Calculated properties

1. CaScGa (P4/nmm): r²SCAN quadrupole coupling size (Sc) 14.3 MHz, highest NQR line (Sc) 3.07 MHz, field gradient Vzz (Ga) 6.21 ×10²¹ V/m², field gradient's asymmetry (Ga) 0.00, quadrupole coupling size (Ga) 25.7 MHz, highest NQR line (Ga) 12.8 MHz
2. MoO5P (Cc, #9): HSE06 calculated band gap 2.3 eV
3. CuBC4N4 (P-43m, #215), bismuth at the carbon position (Bi_C), 1 in 16: LDA calculated widest gap near the Fermi level 1.022 eV, calculated gap between filled and empty levels 0.000 eV
4. cuprite Cu2O, vacancy-magnesium pair (V_O–Mg_Cu): r²SCAN (remark: Mg_Cu–v_O(+1) has rearranged away from the named sites) binding energy (positive if they attract) (Mg_Cu(+1) + v_O(0) → Mg_Cu–v_O(+1)) 0.28 eV
5. Ag3Mg4 (R-3, #148): r²SCAN field gradient Vzz (Ag) 0.57 ×10²¹ V/m², field gradient's asymmetry (Ag) 0.89
6. NiLiCsF6 (P312, #149), on the lattice of CsLiPdF6: HSE06 mean distance to the nearest neighbour 1.957 Å, mean distance from the Ni site to its 6 nearest neighbours 1.776 Å
7. Sb4Te3 (R-3m, #166): r²SCAN+D4 density 6.37 g/cm³, energy above competing phases 2 meV/atom, states at Fermi level 0.04 per eV per atom
8. Y4SnCBi (Cmcm, #63): r²SCAN elastic constant (C11) 134 GPa, elastic constant (C12) 30.4 GPa, elastic constant (C13) 41.1 GPa, elastic constant (C22) 150 GPa, elastic constant (C23) 30.9 GPa, elastic constant (C33) 134 GPa
9. cubic La2O3(110)/rhombohedral BaTiO3(11-20) heterojunction: r²SCAN+rVV10 with HSE06 band edges valence offset (film less substrate) 0.338 eV, conduction offset (film less substrate) 1.58 eV
10. AlCuS2 (Pna2_1, #33), (1 1 0) surface plane: r²SCAN+rVV10 (remark: may be polar) surface energy 0.8 J/m²
11. BaIrIn4 (Pmma), holes: HSE06 + spin-orbit coupling Seebeck coefficient at 300 K (doping 1e+18 per cm³) 5 μV/K, Seebeck coefficient at 300 K (doping 1e+19 per cm³) 5 μV/K, Seebeck coefficient at 300 K (doping 1e+20 per cm³) 5 μV/K, Seebeck coefficient at 300 K (doping 1e+21 per cm³) 7 μV/K
12. BiLaBa3S6 (R-3c, #167): r²SCAN+rVV10 field gradient Vzz (S) 4.48 ×10²¹ V/m², field gradient's asymmetry (S) 0.24, quadrupole coupling size (S) 7.52 MHz, highest NQR line (S) 3.79 MHz
13. Cs3Mo2Cl9 (P63/mmc): r²SCAN + spin-orbit coupling orbital moments (spins along c, Mo) -0.054 μB, orbital moments (spins along [120], Mo) -0.050 μB
14. ordered Cs0.5K0.5B4O6F (P321, #150): r²SCAN electron mass (in the ab plane) 0.60 m_e, electron mass (along c) 0.48 m_e
15. RbGaHfBr6 (P-31c): r²SCAN+rVV10 distance to the next valence band 0.00 eV
16. ordered Mg0.5Zn0.5Rh2Ga (P4/mmm, #123), neutral antisite rhodium on the zinc sublattice (Rh_Zn), 32-atom cell, from the pure elements: HSE06 (remark: doubtful: it includes the strain energy of another functional's geometry) formation energy 1.9 eV